Simulation summary

| formula | space group | system | theory | result |
|---|---|---|---|---|
| Mg2HgZn5Se8 | P3m1 | +3% uniaxial strain along [11-20] | HSE06 | lowest optical phonon at the zone centre (negative if imaginary) 18.60 cm⁻¹ |
| bcc sulfur hexafluoride | - | at a pressure of 8 GPa | r2SCAN+D3(BJ) | lowest optical phonon at the zone centre (negative if imaginary) -102.8 cm⁻¹ |
| AgAlSe$_{2}$ (silver aluminum selenide) | #156 | -0.75% [1-100] uniaxial strain | PBEsol | lowest optical phonon at the zone centre (negative if imaginary) 51.89 cm⁻¹ |
| Cd4SnSiO8 | F-43m | - | PBEsol | lowest optical phonon at the zone centre (negative if imaginary) 49.94 cm⁻¹; birefringence (extraordinary less ordinary index) 0.000 |